According to r²SCAN, orthorhombic Al<sub>3</sub>Sr<sub>7</sub>N<sub>2</sub> (Cmmm) has an energy above hull of 182 meV/atom, a cohesive energy of 3.15 eV/atom, a states at Fermi level of 0.49 per eV per atom, an unenhanced Sommerfeld coefficient of 13.9 mJ/(mol K²) and a density of 3.42 g/cm³.
At the r²SCAN level, hexagonal GaPdMg (P-62m) shows an energy above hull of 20 meV/atom, a cohesive energy of 3.46 eV/atom, a states at Fermi level of 0.34 per eV per atom, an unenhanced Sommerfeld coefficient of 2.40 mJ/(mol K²) and a density of 6.82 g/cm³.
At the PBEsol+DMFT level, CoPt7 (I4/mmm) (+1.6% biaxial strain in the (001) plane) shows an electronic heat capacity coefficient γ of 120.40 mJ/(mol K²).
According to PBEsol+DMFT, tetragonal InZrTi (I4mm) (with the lattice vectors of ScZrIn) has an electronic heat capacity coefficient γ of 6.414 mJ/(mol K²).